{"formula": "Si3Ge(112) [diamond structure (110)]/RuSb2(110)", "xc": "r2SCAN+rVV10 with HSE06 band edges", "barrier height for holes going from Si3Ge to RuSb2 [eV]": 0.27, "barrier height for electrons going from RuSb2 to Si3Ge [eV]": 0.57}
{"formula": "MgZr5P6", "sg": "#12", "xc": "r²SCAN", "mean atoms-in-molecules (AIM) charge on Mg [e]": 1.69, "mean atoms-in-molecules (AIM) charge on Zr [e]": 1.79, "mean atoms-in-molecules (AIM) charge on P [e]": -1.77}
{"formula": "GdBi3O4Br4", "sg": "#99", "xc": "HSE", "calculated band-gap energy [eV]": 2.92}
{"formula": "MgZr6In", "sg": "P4/mmm", "xc": "r²SCAN", "per-atom electron population of the occupied Zr(4d) states": 3.2, "band center ε_4d − EF of occupied Zr states [eV]": -1.28, "per-atom electron population of the occupied In(5s) states": 1.1, "band center ε_5s − EF of occupied In states [eV]": -6.19, "per-atom electron population of the occupied In(5p) states": 2.6, "band center ε_5p − EF of occupied In states [eV]": -2.22}
{"formula": "RbFeCrF6", "sg": "#5", "xc": "r2SCAN+U", "energy above the convex hull [meV atom⁻¹]": 22, "mass per unit volume [g/cm³]": 3.38}
{"formula": "SrAg2TiS4 (010) surface", "sg": "#23", "case": "2 S termination above SrAg2Ti, from the bulk band edges", "xc": "HSE", "E_vac − E_CBM [eV]": 4.41}
{"formula": "La2ZnGe6", "sg": "Cmce", "xc": "r²SCAN", "per-atom electron population of the occupied La(5d) states": 2.2, "band center ε_5d − EF of occupied La states [eV]": -2.83, "per-atom electron population of the occupied La(4f) states": 0.2, "band center ε_4f − EF of occupied La states [eV]": -1.79, "per-atom electron population of the occupied Zn(3d) states": 9.9, "band center ε_3d − EF of occupied Zn states [eV]": -7.89}
{"formula": "Nb5N6(0001) with a Mg(0001) overlayer", "xc": "r2SCAN+rVV10", "separation work [J/m2]": 1.91, "minimum interfacial distance [Å]": 2.24, "contact potential difference Φ(Mg) − Φ(Nb5N6) [eV]": 0.312}